{"formula": "m-hafnium oxide", "case": "nearest-neighbor Va_{O}–Va_{Hf} pair", "xc": "r2SCAN", "remark": "v_Hf(-4) may not be converged", "association energy (energy cost of separating the pair) for Va_{Hf}′′′′ + Va_{O}^•• ⇌ (Va_{Hf}–Va_{O})′′ [eV]": 3.36, "association energy (energy cost of separating the pair) for Va_{Hf}′′′′ + Va_{O}^• ⇌ (Va_{Hf}–Va_{O})′′′ [eV]": 1.92}
{"formula": "zinc-blende gallium arsenide", "case": "nearest-neighbor Sn_{Ga}–O_{As} pair", "xc": "HSE06", "association energy (energy cost of separating the pair) for EF at the VBM [eV]": -0.35, "association energy (energy cost of separating the pair) for EF at midgap [eV]": 0.57, "association energy (energy cost of separating the pair) for neutral pair from neutral constituents [eV]": 1.61}